formula; symmetry; theory; result
hexagonal C5Cr6N; P-62m; r2SCAN; "volume of the unit cell 97.44 Å³; number of formula units Z 1"
Mg2Cd2Hg4TeSe7; I4mm; r2SCAN; "volume of the unit cell 756.3 Å³; number of formula units Z 2; volume per atom 23.63 Å³"
orthorhombic GeLi4PbSr2; Pmm2; r2SCAN; "volume of the unit cell (8 atoms) 200.1 Å³; volume per atom 25.01 Å³"
rhombohedral NaSbSe2; R-3m; PBEsol; volume of the unit cell (hexagonal axes, 12 atoms) 304.0 Å³